[r2SCAN] Ca2AlPCl4 (space group P-3m1): conventional cell volume (Z = 2) = 427.2 Å³
[r²SCAN+rVV10] TeI (space group C2/m): conventional cell volume (16 atoms) = 643.4 Å³
[r²SCAN+rVV10] BaSrCuSi (space group R3m): conventional cell volume (hexagonal axes, 12 atoms) = 399.7 Å³
[PET-OMat-S (machine-learned potential)] Mn4FeAl5 (space group P4/mmm) (remark: doubtful: it relaxed to a cell whose proportions differ from the given one's by over 8%): conventional cell volume = 130.2 Å³, number of atoms in the cell = 10
[SOGGA] MgGaAlS3Se (space group Cc): conventional cell volume = 620.9 Å³, number of atoms in the cell = 28
[r²SCAN+rVV10] Mg4SnGe11Se24 (space group P312): conventional cell volume = 965.6 Å³, number of atoms in the cell = 40
[PBEsol] Al2AsP (space group R-3m): conventional cell volume (hexagonal axes) = 204.3 Å³, number of atoms in the cell = 12
[r2SCAN] CdI3 (space group C2): conventional cell volume = 728.4 Å³, number of atoms in the cell = 16
[r²SCAN+rVV10] Cs3LiCe2Te6 (space group C2/m): conventional cell volume = 952.1 Å³, number of formula units Z = 2
[PET-OMat-S (machine-learned potential)] Ta4CoIr3Ge4 (space group Pm): conventional cell volume (12 atoms) = 184.7 Å³, volume per atom = 15.39 Å³
[r2SCAN] V3TaN (space group Pm-3m): conventional cell volume (5 atoms) = 63.07 Å³, volume per atom = 12.61 Å³
[SevenNet-0 (machine-learned potential)] TiTaAu (space group P4/nmm): conventional cell volume (6 atoms) = 105.6 Å³
[r2SCAN] β-Ge3N4 (space group P6_3/m): conventional cell volume = 172.6 Å³, number of atoms in the cell = 14, volume per atom = 12.33 Å³
[r2SCAN] Sr2Sc2Ge2O (space group I4/mmm): conventional cell volume = 316.0 Å³, number of atoms in the cell = 14
[PBE] InGaTe2 (space group P4/mmm): conventional cell volume = 116.1 Å³, number of formula units Z = 1
[EAM (force field)] Ta2Pt (space group I4/mcm): conventional cell volume (Z = 4) = 213.6 Å³
[r²SCAN+rVV10] ZrGeTe (space group P4/nmm): conventional cell volume = 137.0 Å³, number of formula units Z = 2
[r2SCAN] Pt5Ge2 (space group C2/c): conventional cell volume = 454.0 Å³, number of formula units Z = 4, volume per atom = 16.21 Å³
[r2SCAN] Ba2Pd (space group I4_1/amd): conventional cell volume (12 atoms) = 553.2 Å³
[PET-OMat-S+D3(BJ) (machine-learned potential)] In2GaBP4 (space group P1): conventional cell volume = 320.7 Å³, number of formula units Z = 2
[SevenNet-0 (machine-learned potential)] Fe6PtNi (space group P4/mmm) (remark: doubtful: it relaxed to a cell whose proportions differ from the given one's by over 8%): conventional cell volume = 98.28 Å³, number of atoms in the cell = 8
[r²SCAN+rVV10] V2MoO8 (space group P1): conventional cell volume (Z = 1) = 142.3 Å³
[r2SCAN] Sc5MoN6 (space group C2/m): conventional cell volume (24 atoms) = 263.0 Å³, volume per atom = 10.96 Å³
[rev-vdW-DF2] WZrSe2Te2 (space group P3m1): conventional cell volume (Z = 1) = 150.2 Å³, volume per atom = 25.03 Å³
[r²SCAN+rVV10] Sr2ZnAl (space group R3m): conventional cell volume (hexagonal axes) = 422.2 Å³, number of formula units Z = 3
[r²SCAN+rVV10] RbCuTe (space group C2/m): conventional cell volume = 377.2 Å³, number of atoms in the cell = 12
[MACE-MPA-0 (machine-learned potential)] D019 Ti3In (space group P6_3/mmc): conventional cell volume = 144.9 Å³, number of atoms in the cell = 8
[PBE] GaYAs2 (space group P3m1): conventional cell volume (4 atoms) = 116.5 Å³
[LDA] CdBeSeTe (space group Pmm2): conventional cell volume (Z = 1) = 96.59 Å³
[r2SCAN] stannite Cu2ZnSiTe4 (space group I-42m): conventional cell volume = 425.3 Å³, number of formula units Z = 2
[r2SCAN] Sn7C (space group Pm): conventional cell volume = 237.3 Å³, number of formula units Z = 1
[MACE-MPA-0 (machine-learned potential)] AgCo4Ni3 (space group P3m1): conventional cell volume (8 atoms) = 94.93 Å³